Calculated properties

PET-OMAD-S (machine-learned potential) run on Zn4TeSe3 in P-43m finished: cell volume V = 189.9 Å³, number of formula units Z = 1
r2SCAN+rVV10 run on Sn₃Se₄ in R3̄m finished: cell volume V (hexagonal axes) = 555.4 Å³, number of formula units Z = 3
BLYP run on fluorapatite (pentacalcium fluoride triphosphate) finished: cell volume V = 555.2 Å³, number of formula units Z = 2
r2SCAN+rVV10 run on ScHBr2 in R3m finished: cell volume V (hexagonal axes, 12 atoms) = 231.1 Å³, volume per atom = 19.26 Å³